Calculated properties

[DFT (r2SCAN)] amorphous Ge33Ti27Si24Ta16 oxide (remark: a learned potential made the glass): low-frequency dielectric constant = 8.083
[DFT (r2SCAN)] amorphous Zn0.7In0.3O1.15 (remark: a learned potential made the glass): low-frequency dielectric constant = 13.105
[DFT (r2SCAN)] amorphous In0.18Ge0.25Te0.57 (remark: a learned potential made the glass): low-frequency dielectric constant = 24.716
[DFT (r2SCAN)] amorphous Hf0.31La0.29Al0.27Y0.13O1.655 (remark: a learned potential made the glass): low-frequency dielectric constant = 18.212
[DFT (r2SCAN)] amorphous Ge0.32As0.38Se0.3 (remark: a learned potential made the glass): low-frequency dielectric constant = 15.746
[DFT (r2SCAN)] amorphous Si29Ge11Te60 (remark: a learned potential made the glass): low-frequency dielectric constant = 11.714
[DFT (r2SCAN)] amorphous Ge0.25Te0.12Se0.63 (remark: a learned potential made the glass): low-frequency dielectric constant = 9.747
[DFT (r2SCAN)] amorphous silicon aluminum oxynitride (Al/(Si+Al) = 0.32, N/(N+O) = 0.15) (remark: a learned potential made the glass): low-frequency dielectric constant = 5.81